First-principles data

monoclinic Ag2 In2 S1 Se3 [#5] was studied in DFT-HSE06, where its theoretical minimum vertical gap between the valence and conduction bands equals 1.18 eV and its theoretical band gap with SOC equals 1.16 eV.